Task: estimate the r²SCAN+rVV10 result for defect chalcopyrite ZnGa2Te4 in I-4.
Answer: centre of gravity of the occupied Te 5s states with respect to the top of the valence band -10.97 eV, n(Te 5p) per atom summed over filled states 4.4 and centre of gravity of the occupied Te 5p states with respect to the top of the valence band -2.44 eV

Task: estimate the r2SCAN result for SrCa3Cd2 in P6/mmm.
Answer: ΔE_f -0.14 eV atom⁻¹

Task: estimate the r2SCAN result for Sr2ZnGaN in P21/m.
Answer: C44 28.3 GPa, C55 12.6 GPa, C66 30.2 GPa, C15 5.5 GPa, C25 -6.4 GPa and C35 9.1 GPa

Q: What does HSE06 give for diffusion of interstitial oxygen in zincblende GaAs (net charge 0)?
A: The migration barrier in all three dimensions is 1.79 eV.

Task: estimate the r²SCAN+rVV10 result for Na(100)/YMg(100).
Answer: interface separation energy 0.814 J/m², shortest nearest-neighbor distance across the interface 3.55 Å and work function difference (film minus the substrate) -0.331 eV

Q: What does r²SCAN+U give for Zn3Mn9O16 in P-4m2?
A: The C11 is 297 GPa, the C12 is 89.8 GPa, the C13 is 111 GPa, the C33 is 185 GPa, the C44 is 63.1 GPa and the C66 is 35.1 GPa.

Task: estimate the r²SCAN+rVV10 result for SrLaAgSe3 in P21/m.
Answer: average electron effective mass 0.54 m0

Measurements on VO2 (phase not stated) find a Debye temperature of 750 K (150 to 300 K, calorimetric, heat capacity).
Task: estimate the r²SCAN+U result for VO2(M2) in C2/m.
Answer: bulk-to-shear modulus ratio 2.16, speed of longitudinal sound waves 8.70 km/s, shear wave velocity 4.66 km/s, average speed of sound 5.20 km/s, θ_D 722 K and κ_min 2.2 W/mK